Within PBE+D3(BJ), a freestanding sheet of WSSe (Imm2) (2-layer stack) is found to have a surface ionization energy of 5.0 eV.

Within LAK, a sheet of MoS2 (two layers, parallel, S over a hollow) (remark: doubtful) is found to have an ionization potential of 5.6 eV.

The (11-20) surface of Al2CS (R3m) (6.9 Å film) was studied in PW91, where its surface ionization energy equals 4.9 eV.

A freestanding sheet of InSe (R3m) (2-layer stack) was studied in PBEsol+D3(BJ), where its surface ionization energy equals 5.7 eV.